DFT results

Q: What does r2SCAN meta-GGA give for V5C2 (C2/c)?
A: The formation energy is -0.4 eV/atom.

Q: What does r2SCAN meta-GGA give for kyawthuite (BiSbO4) (C2/c)?
A: The formation energy is -1.5 eV/atom.

Q: What does PET-MAD-S 1.6+D3(BJ) (machine-learned potential) give for Hg7PbSSe7 (P3m1, #156)?
A: The formation energy is -0.3 eV/atom.

Task: estimate the DFT (PBEsol) result for CdMgO2 (R-3m, #166).
Answer: formation energy -1.9 eV/atom

Task: estimate the r2SCAN meta-GGA result for Er5Ge3C (P6_3/mcm, #193).
Answer: formation energy -0.9 eV/atom

Task: estimate the HSE06 hybrid DFT result for HgKCsSe2 (I-4m2, #119).
Answer: formation energy -0.8 eV/atom

Q: What does AM05 give for Au2O (Imma, #74) (remark: doubtful: it relaxed to a cell whose proportions differ from the given one's by over 8%)?
A: The formation energy is 0.4 eV/atom.

Task: estimate the MACE-MPA-0 (machine-learned potential) result for InPtNb (P-62m, #189).
Answer: formation energy -0.3 eV/atom

Q: What does DFT (PBEsol) give for LaNiO3 (Pm-3m)?
A: The formation energy is -2.3 eV/atom.

Q: What does MS2 give for ZrGeTe4 (Cmc2_1, #36)?
A: The formation energy is -0.6 eV/atom.

Q: What does r2SCAN meta-GGA give for Au2CaS2 (I4_1/amd, #141)?
A: The formation energy is -1.0 eV/atom.

Q: What does r2SCAN meta-GGA give for SnCoLu (Pnma, #62)?
A: The formation energy is -0.4 eV/atom.